Simulation summary

Formula; Symmetry; Method; Remark; Result
orthorhombic SiSe2; Ibam; AM05; it relaxed far from the starting structure; "unit cell volume (Z = 4) 1340 Å³; volume per atom 111.7 Å³"
Sn2SSe2Te; P3m1; rev-vdW-DF2; -; "unit cell volume 160.7 Å³; number of atoms in the cell 6"
zincblende BeS; F-43m; r2SCAN; -; "unit cell volume 115.7 Å³; number of atoms in the cell 8"
CsBrF; I4/mmm; r²SCAN+D4; -; "unit cell volume 365.8 Å³; number of formula units Z 4"
LaTlSeTe; R3m; TPSS; -; unit cell volume (hexagonal axes, Z = 3) 423.2 Å³
AlF; P-3; r2SCAN; -; unit cell volume (Z = 12) 302.2 Å³
Mn4NCl5; C2/m; r²SCAN+U+rVV10; -; "unit cell volume 773.2 Å³; number of atoms in the cell 40"
TaIrGe; P-43m; PBEsol; -; "unit cell volume (12 atoms) 221.9 Å³; volume per atom 18.49 Å³"
SrGa2GeSiO8; C2/c; r2SCAN; -; unit cell volume (Z = 8) 1512 Å³
Au8Al; I4/mmm; EAM (force field); -; unit cell volume (Z = 2) 306.0 Å³
CsTaI6; C2/c; r²SCAN+rVV10; -; "unit cell volume 1294 Å³; number of atoms in the cell 32"
Ta2Mo4B3C; Amm2; PBEsol; -; "unit cell volume 229.0 Å³; number of formula units Z 2; volume per atom 11.45 Å³"
Cu2As; Fm-3m; MS1; -; "unit cell volume 177.6 Å³; number of formula units Z 4"
zincblende FeN; F-43m; LDA; -; "unit cell volume 71.08 Å³; number of atoms in the cell 8"
K4Mg3NiF12; Im-3m; r2SCAN; -; "unit cell volume (Z = 2) 503.5 Å³; volume per atom 12.59 Å³"
HfSnO4; P21/m; PBEsol; -; "unit cell volume 138.9 Å³; number of formula units Z 2; volume per atom 11.57 Å³"
HgCu4; I4/m; HSE06; -; unit cell volume (Z = 2) 138.0 Å³
TaRuCoGa; P4/nmm; PBEsol; -; "unit cell volume 107.9 Å³; number of formula units Z 2"
La17PaZn18Si18; P-62m; r2SCAN; -; "unit cell volume 1209 Å³; number of atoms in the cell 54"
RbMgAsCl6; P312; HSE06; -; "unit cell volume 273.3 Å³; number of atoms in the cell 9; volume per atom 30.36 Å³"
RuSbP; Pmn21; PBEsol; -; unit cell volume (6 atoms) 105.2 Å³
Ca2Pd5Bi3; Cmc21; r2SCAN; -; "unit cell volume (Z = 4) 864.4 Å³; volume per atom 21.61 Å³"
SmMg2Si2; P4/mmm; r2SCAN; -; unit cell volume (5 atoms) 102.8 Å³
δ′-NbN; P63/mmc; rVV10; -; unit cell volume (4 atoms) 44.05 Å³
Hf3SiO8; P-43m; r²SCAN0; -; "unit cell volume 123.2 Å³; number of formula units Z 1"
Cu2HgTiSSe3; Cm; LDA; -; unit cell volume (16 atoms) 343.0 Å³
LiNi5O5F; P4/mmm; PBE+U; -; unit cell volume (Z = 1) 111.2 Å³
Au2CuIn; Pmmm; MACE-MPA-0 (machine-learned potential); -; "unit cell volume 70.01 Å³; number of formula units Z 1; volume per atom 17.50 Å³"
Ta2S; Pbcm; r2SCAN; -; unit cell volume (36 atoms) 632.9 Å³
VB; Fm-3m; PET-OMat-S (machine-learned potential); -; "unit cell volume (Z = 4) 78.61 Å³; volume per atom 9.826 Å³"
CrOF2; P4/mmm; MS0; not the ground state; "unit cell volume 51.93 Å³; number of atoms in the cell 4"
VWMoMn; P42/mmc; r2SCAN; -; unit cell volume (Z = 2) 111.0 Å³